With r2SCAN meta-GGA, we obtain for the Ti_Si-V_N complex in β-silicon nitride a (+/3+) level relative to the valence band maximum of -0.35 eV, a (0/+) level relative to the valence band maximum of 1.32 eV, an acceptor ionization energy (−/0) of 2.28 eV, a (2−/−) level relative to the valence band maximum of 3.45 eV and a (3−/2−) level relative to the valence band maximum of 4.85 eV. With r2SCAN meta-GGA, we obtain for LaZn2AlSi (Imm2) an Al 3p electron count per atom (filled states) of 2.5, an occupied Al 3p band center relative to the Fermi level of -3.78 eV, a Si 3p electron count per atom (filled states) of 3.2 and an occupied Si 3p band center relative to the Fermi level of -3.50 eV. Calculations on Sn6SiO8 (P63mc) with r2SCAN meta-GGA yield a maximum electronic contribution to the Pockels coefficient of 1.20 pm/V. With HSE06 hybrid DFT, we obtain for wolframite-type manganese molybdate a calculated bandgap of 2.81 eV. With r²SCAN+rVV10, we obtain for Tl4ZrS4 (P-1) a ratio of bulk modulus to shear modulus of 1.73, a compressional wave velocity of 2.61 km s⁻¹, a transverse acoustic velocity of 1.49 km s⁻¹, a mean sound velocity v_m of 1.66 km s⁻¹, a θ_D of 166 K and a lower limit of lattice thermal conductivity of 0.35 W m-1 K-1. Calculations on Si0.58H0.42 glass (density 1.839 g/cm³) with r²SCAN+rVV10 (remark: a learned potential made the glass; this method failed its lab check; its conductivities tend to be low) yield a vibrational thermal conductivity at 100 K in the Allen–Feldman model of 0.289 W m-1 K-1, a vibrational thermal conductivity at 150 K in the Allen–Feldman model of 0.364 W m-1 K-1, a vibrational thermal conductivity at 200 K in the Allen–Feldman model of 0.412 W m-1 K-1, a vibrational thermal conductivity at 250 K in the Allen–Feldman model of 0.444 W m-1 K-1, a vibrational thermal conductivity at 400 K in the Allen–Feldman model of 0.492 W m-1 K-1 and a vibrational thermal conductivity at 500 K in the Allen–Feldman model of 0.506 W m-1 K-1. With r2SCAN meta-GGA, we obtain for Ti5Ir3 (P4/mmm) a DOS at E_F of 0.56 per eV per atom. Calculations on zinc-blende InAs (F-43m) with r²SCAN+rVV10 yield a shortest In–As distance of 2.63 Å. Calculations on ZnO (Pnma) with r2SCAN meta-GGA yield a Zn 3d electron count per atom (filled states) of 9.9, an occupied Zn 3d band center relative to the valence band maximum of -4.66 eV, an O 2p electron count per atom (filled states) of 5.4 and an occupied O 2p band center relative to the valence band maximum of -3.07 eV. Calculations on Y2Bi (I4/mmm) with r2SCAN meta-GGA yield a magnon bandwidth of 705 meV. With r2SCAN meta-GGA, we obtain for As50Se50 glass (remark: a learned potential made the glass) an ε(0) of 12.0. Calculations on Pa-3 MgSe2(110) on F-43m ZnS(110) with r²SCAN+rVV10 with HSE06 band edges yield a valence band offset ΔE_v (positive if lower in ZnS) of 0.57 eV and a conduction band offset ΔE_c (positive if lower in ZnS) of -0.17 eV. Calculations on ordered Rb0.5K0.5CdAs (P-3m1) (on the lattice of RbKCd2P2) with DFT (PBEsol) yield a lowest Γ-point phonon frequency excluding acoustic modes (imaginary reported as negative) of 38.14 cm⁻¹. With r²SCAN+U, we obtain for Rb2V3O8 (P4bm) a ratio of bulk modulus to shear modulus of 1.94, a compressional wave velocity of 4.56 km s⁻¹, a transverse acoustic velocity of 2.52 km s⁻¹, a mean sound velocity v_m of 2.81 km s⁻¹, a θ_D of 325 K and a lower limit of lattice thermal conductivity of 0.81 W m-1 K-1. With HSE06 hybrid DFT, we obtain for a neutral Mn vacancy in Mn2RuC6N6 (P-31m) (30-atom cell, from the pure elements) a defect formation enthalpy ΔH_f of 4.89 eV. With PBE0, we obtain for As on Si's site next to Ge on Si's site in alpha-quartz SiO2 (P3221) a metastable (0/+) level relative to the valence band maximum of 4.84 eV. With r²SCAN+rVV10, we obtain for the YH2 (110) [Fm-3m]/ZnS (110) [F-43m] interface (remark: this method failed a lab check: work of separation) a W_sep of 1.47 J/m2. With r2SCAN meta-GGA, we obtain for Sr5Mo2N7 (P-1) a conduction-band effective mass 20° off the ac-plane normal of 1.2 m₀, a m_n* at 20° to the bc-plane normal of 1.8 m₀ and an effective mass of electrons at an angle of 10° to the crystallographic c axis of 3.3 m₀. With r2SCAN meta-GGA, we obtain for AgAuSn4 (I-4m2) a Sn 5p electron count per atom (filled states) of 2.5 and an occupied Sn 5p band center relative to the Fermi level of -3.18 eV. With r2SCAN meta-GGA, we obtain for Eu5Si3O12F (P-1) an intraband plasma frequency of 0.16 eV, a r.m.s. Fermi speed of 0.09 ×10⁵ m/s, a ρ·λ of 190 ×10⁻¹⁶ Ω m², a minimum plasma energy ħω_p of 0.12 eV, a largest principal plasma frequency of 0.20 eV and a ρλ product along the best axis of 130 ×10⁻¹⁶ Ω m². Calculations on amorphous Si71Zr20B9 oxide with r²SCAN with HSE06's shift (remark: a learned potential made the glass) yield a calculated Tauc band gap of 6.070 eV and a refractive index at 633 nm of 1.571. Calculations on Bi2In2Te5 (P-3m1) with r²SCAN+rVV10 yield a (ρλ)_max (worst transport axis) of 35.2 ×10⁻¹⁶ Ω m². With r2SCAN meta-GGA, we obtain for Ni3RhB2 (C2/m) a ħω_p (intraband, unscreened) of 4.08 eV, a smallest principal value of unscreened ħω_p of 3.66 eV, a first (lowest) plasmon energy of 18.09 eV, a solar absorptance of an opaque sample of 43 %, a daylight transmission at 10 nm thickness of 26 % and a spectral width of the indefinite-permittivity range of 0.00 eV. Calculations on ZrMnGe (I4/mmm) (+2.25% uniaxial strain along [001], other dimensions held) with SCAN yield a calculated bandgap of 0.00 eV. Calculations on Mg3SSe2 (Immm) with HSE06 hybrid DFT yield a calculated smallest direct gap of 2.898 eV. With r2SCAN meta-GGA, we obtain for La2ScAgO (P4/mmm) a formation enthalpy of -1.32 eV per atom. Calculations on Sm2PdO4 (Cmce) with r2SCAN meta-GGA yield an electron effective mass along the c axis of 1.2 m₀ and a m_e* along b of 1.2 m₀. With r2SCAN meta-GGA, we obtain for Y3MgAlS7 (P63) (at 600 K) a frequency at 50% cumulative lattice thermal conductivity for 100 nm grains of 48 cm⁻¹ and a frequency at 90% cumulative lattice thermal conductivity for 100 nm grains of 190 cm⁻¹. Calculations on TiCoIrSn (I-4m2) with HSE06 hybrid DFT yield a lowest Γ-point phonon frequency excluding acoustic modes (imaginary reported as negative) of 142.6 cm⁻¹. Calculations on Zr2Pt9Au (P4/mmm) with r2SCAN meta-GGA yield an ε_2^inter(0.5 eV) of 53, an ε_2^inter(0.75 eV) of 34, an ε_2^inter(1 eV) of 29, an ε_2^inter(1.25 eV) of 23, an ε_2^inter(1.5 eV) of 31 and an ε_2^inter(2 eV) of 38. With r2SCAN meta-GGA, we obtain for LiYPtGe2 (I-4m2) an intraband plasma frequency of 4.43 eV, a r.m.s. Fermi speed of 6.79 ×10⁵ m/s, a ρ·λ of 17.7 ×10⁻¹⁶ Ω m², a minimum plasma energy ħω_p of 4.36 eV, a largest principal plasma frequency of 4.55 eV and a ρλ product along the best axis of 15.4 ×10⁻¹⁶ Ω m². With r²SCAN+rVV10, we obtain for As2O2Cl6 (P21/c) a vibrational free energy at 50 K of 47 meV atom⁻¹, a vibrational free energy at 100 K of 42 meV atom⁻¹, a vibrational free energy at 200 K of 24 meV atom⁻¹, a vibrational free energy at 298 K of -4 meV atom⁻¹, a vibrational free energy at 600 K of -128 meV atom⁻¹ and a vibrational free energy at 1000 K of -350 meV atom⁻¹.